Calculated properties

Calculations on TiCoAl2 (R-3m) with EAM (force field) yield a volume of the conventional unit cell (hexagonal axes) of 187.2 Å³, a number of atoms in the cell of 12 and a volume per atom of 15.60 Å³.
Calculations on InLa2Sn2 (Immm, orthorhombic) with DFT-r2SCAN yield a cell volume V (10 atoms) of 305.6 Å³.
Calculations on CaCdB4H16 (Cmm2) with DFT-PBEsol yield a conventional cell volume (Z = 2) of 439.6 Å³.
With DFT-r2SCAN, we obtain for NaP3 (C2221, orthorhombic) a unit cell volume of 387.2 Å³, a number of formula units Z of 4 and a volume per atom of 24.20 Å³.
Calculations on C11H12Cl2N2OS2 (P-1) with r²SCAN+rVV10 yield a cell volume V (Z = 2) of 669.6 Å³.
Calculations on ordered ZnS0.5Se0.5 (P3m1, trigonal) with DFT-PBEsol yield a cell volume of 82.85 Å³ and a number of atoms in the cell of 4.
Calculations on NbSnY (P4/nmm, tetragonal) with DFT-r2SCAN yield a unit-cell volume (6 atoms) of 144.1 Å³.
Calculations on Li2N2OS5 (C2, monoclinic) with DFT (LDA) yield a cell volume V (Z = 2) of 292.0 Å³.
With DFT-r2SCAN, we obtain for La5Sb2Te (P4/mmm) a unit cell volume (8 atoms) of 269.3 Å³.
With DFT-r2SCAN, we obtain for Se2Zr (P4/nmm, tetragonal) a conventional cell volume (Z = 2) of 130.8 Å³.
Calculations on CGeSi2 (Fmm2, orthorhombic) with MACE-MPA-0 (machine-learned potential) yield a cell volume V (16 atoms) of 259.9 Å³.
With DFT (LDA), we obtain for HgMg5S2Se2Te2 (P1, triclinic) a cell volume of 319.7 Å³ and a number of atoms in the cell of 12.